DFT results

Within DFT (r2SCAN), Ta₃Nb₂Te [P2₁/c] is found to have a magnetic moment of 0.00 μB/formula unit.
CaCo₄O₈ [R3̄m] was studied in DFT-PBE (remark: another spin order may be lower), where its magnetic moment equals 1.92 μB/formula unit.
BaPdTe₂ [Cmcm] was studied in DFT (r2SCAN), where its magnetic moment equals 0.00 μB/formula unit.
Gd₂Pd₂Pt₅ [C2] was studied in DFT (r2SCAN), where its magnetic moment equals 14.12 μB/formula unit.
Within DFT (r2SCAN), BaSnO2 [P21/c] is found to have a magnetic moment of 0.00 μB/formula unit.
MgRh₃Be [Pm3̄m] was studied in r2SCAN+rVV10, where its magnetic moment equals 0.00 μB/formula unit.
Within DFT (r2SCAN), SrAuSnF₇ [Cmme] is found to have a magnetic moment of 0.00 μB/formula unit.
Bi2FeAlO6 [Fm-3m] was studied in DFT (r2SCAN) (remark: doubtful; another spin order may be lower), where its magnetic moment equals 1.0 μB/formula unit.
Nb₂WVO₈ [C2/m] was studied in hybrid DFT (HSE06) (remark: not the ground state), where its magnetic moment equals 3.47 μB/formula unit.
Within DFT-PBEsol, NiTi [P31m] is found to have a magnetic moment of 0.00 μB/formula unit.
Within DFT-PBEsol, VMn₃Sn₂C₂ [P3m1] (remark: another spin order may be lower) is found to have a magnetic moment of 5.58 μB/formula unit.
CdSiSe₂S [C222₁] was studied in DFT (r2SCAN), where its magnetic moment equals 0.00 μB/formula unit.
PbSnHfRuO₆ [F4̄3m] was studied in DFT-PBE (remark: another spin order may be lower), where its magnetic moment equals 2.00 μB/formula unit.
Within AM05, Cd3Pt6CoNi2 [C2/m] (remark: another spin order may be lower) is found to have a magnetic moment of 4.03 μB/formula unit.
Within r2SCAN+U, Rb₃HgNi₂F₉ [P3̄m1] is found to have a magnetic moment of 0.00 μB/formula unit.
BaFeCuGa₅ [C2/m] was studied in hybrid DFT (HSE06) (remark: another spin order may be lower), where its magnetic moment equals 2.62 μB/formula unit.
Ta₂Mn₃Al [Cmmm] was studied in DFT (r2SCAN) (remark: doubtful: the run may have ended in a false, metastable or unconverged electronic or spin state; another spin order may be lower), where its magnetic moment equals 4.61 μB/formula unit.
Within DFT-PBE, rocksalt chromium monocarbide (remark: other calculations of this phase find no net moment) is found to have a magnetic moment of 1.39 μB/formula unit.
LiZn₂PCl₂ [I4̄m2] was studied in hybrid DFT (HSE06), where its magnetic moment equals 0.00 μB/formula unit.
LiMg₂InTe₄ [I4̄2m] was studied in hybrid DFT (HSE06), where its magnetic moment equals 0.00 μB/formula unit.
Ni₂VPO₇ [Cm] was studied in r2SCAN+rVV10 (remark: other calculations of this phase find no net moment), where its magnetic moment equals 4.00 μB/formula unit.
Na₂HgSnS₄ [Pc] was studied in DFT-PBE, where its magnetic moment equals 0.00 μB/formula unit.
Within r2SCAN+rVV10, Cs₂CeAt₆ [P6₃mc] is found to have a magnetic moment of 0.00 μB/formula unit.
Within DFT-PBEsol, Mn₃CoIn₄ [P4/mmm] (remark: another spin order may be lower) is found to have a magnetic moment of 8.30 μB/formula unit.